DFT results

CsFe2HO4 (No. 40) by PBE -> E_form -1.36 eV/atom
1T-RhTe2 (P-3m1) by r²SCAN+D4 -> E_form -0.44 eV/atom
Ti2CuAl intermetallic (No. 139) by MACE-MPA-0 (machine-learned potential) -> E_form -0.24 eV/atom
MnNiAl2 intermetallic (No. 123) by r2SCAN -> E_form -0.49 eV/atom
needle-like HfSe3Sr by r²SCAN+rVV10 -> E_form -1.88 eV/atom
Cs2STe2 (No. 9) by r²SCAN+rVV10 -> E_form -0.96 eV/atom
titanium niobium antimonide Ti2NbSb (No. 131) by r2SCAN -> E_form -0.39 eV/atom
Li3(TeO3)(OH) (P-3m1) by r²SCAN+rVV10 -> E_form -1.73 eV/atom
I4MgPb3Te2 (No. 164) by vdW-DF3-opt2 -> E_form -0.64 eV/atom
AgSbP2Se6 (P21) by r²SCAN+rVV10 -> E_form -0.17 eV/atom
gadolinium cadmium carbide Gd3CdC (No. 221) by r2SCAN -> E_form -0.34 eV/atom
strontium magnesium arsenide Sr2Mg7As6 (No. 148) by r²SCAN+rVV10 -> E_form -1.00 eV/atom
ScTaV4 intermetallic (No. 216) by PBEsol (remark: doubtful: it includes the strain energy of another functional's geometry) -> E_form 0.14 eV/atom
nickel beryllium hydride Ni2BeH (No. 119) by r2SCAN -> E_form -0.20 eV/atom
VNiB2 (Pmma) by PBE -> E_form -0.45 eV/atom
strontium aluminum phosphide SrAl7P (No. 107) by r2SCAN -> E_form -0.16 eV/atom
FKO2Te (No. 1) by r2SCAN -> E_form -1.74 eV/atom
Cs3S4Sb (No. 217) by r2SCAN -> E_form -1.07 eV/atom
Rb2Pd3S4 (Fmmm) by r²SCAN+rVV10 -> E_form -0.85 eV/atom
barium scandium protactinium oxide Ba2ScPaO6 (No. 123) by r2SCAN -> E_form -3.60 eV/atom
RbPaSe3 (R-3m) by r²SCAN+rVV10 -> E_form -1.55 eV/atom
SSe3SnTl4 (No. 2) by r²SCAN+rVV10 -> E_form -0.48 eV/atom
Al3SbSe4 (No. 12) by r²SCAN+rVV10 -> E_form -0.80 eV/atom
CaHfO6SrTi (No. 216) by PBEsol -> E_form -3.32 eV/atom